Calculated properties

Compound; Space group; Theory; Remark; Result
Y2CoNi4Si3; P-4m2, no. 115; TPSS; another spin order may be lower; total spin moment 2.17 μB per formula unit
BaPtGeO6; P312, no. 149; r2SCAN meta-GGA; -; total spin moment 0.00 μB/formula unit
MnWP2; P63/mmc, no. 194; DFT (PBEsol); other calculations of this phase find no net moment; total magnetic moment 1.53 μB/formula unit
(COS)3(CO2)14; P1, no. 1; r2SCAN+rVV10; -; total magnetic moment 0.00 μB per formula unit
Cu2TiF6; P-31m; r2SCAN+U; -; magnetic moment per formula unit 0.00 μB
La2CoMn6Rh7O24; R-3, no. 148; HSE06 hybrid DFT; -; total magnetic moment 0.00 μB/formula unit
HfTiCrIr; I4/mmm, no. 139; WC; another spin order may be lower; magnetic moment 0.76 μB/formula unit
Zn8Ti7SiN16; P1, no. 1; r2SCANh; -; net magnetic moment 0.00 μB per formula unit
SnTe5; P-3m1; r2SCAN+rVV10; -; magnetic moment 0.00 μB/formula unit
SrAlPbH; P4/nmm, no. 129; r2SCANh; -; total magnetization per formula unit 0.00 Bohr magnetons
CaRuPb2O6; P21/c, no. 14; mBEEF; -; net magnetic moment 2.0 μB per formula unit
ZrTiCrC; P-6m2, no. 187; MS0; "doubtful; another spin order may be lower"; total magnetic moment 1.17 μB per formula unit
Cr2SeO5; C2/m; PBE+U; -; total magnetic moment per formula unit 0.00 μB
LuPd3Se4; Pm-3n, no. 223; r2SCAN meta-GGA; -; net moment per formula unit 0.00 μB
Tl2SnCl6 (thallium hexachlorostannate); Fm-3m, no. 225; r2SCAN meta-GGA; -; total magnetic moment 0.00 μB/formula unit
Tl2WO6; P321, no. 150; r2SCAN+rVV10; -; total magnetization per formula unit 0.00 Bohr magnetons
MnZrF6 (manganese hexafluorozirconate); R-3, no. 148; PBE0; other calculations of this phase find no net moment; magnetic moment 5.00 μB/formula unit
MgSnN2 (magnesium tin nitride); R-3m, no. 166; HSE06 hybrid DFT; -; total magnetic moment 0.00 μB per formula unit
CaPbTe2; R-3m; r2SCAN+rVV10; -; magnetic moment per formula unit 0.00 μB
Pd3Pt2Fe3; R-3m, no. 166; DFT (PBEsol); not the ground state; total spin moment 10.68 μB/formula unit
CaLaFe4Ge4; P4/mmm; vdW-DF2; another spin order may be lower; magnetic moment 9.12 μB per formula unit
LiBF4; Pmn21; PBE0; -; magnetic moment 0.00 μB/formula unit
SnV7(BO3)8; R-3, no. 148; r2SCAN+U; -; magnetic moment 15.00 μB per formula unit
NaCaMnO4; Cmcm, no. 63; r2SCAN+U; -; magnetic moment per formula unit 0.00 μB